Simulation summary

monoclinic SnGe12Si3 (space group No. 6)
functional: PET-OMat-S (machine-learned potential)
volume of the conventional unit cell: 381.8 Å³
number of formula units Z: 1

rhombohedral CdSe (space group No. 160)
functional: SCAN+rVV10
volume of the unit cell (hexagonal axes): 851.6 Å³
number of formula units Z: 15
volume per atom: 28.39 Å³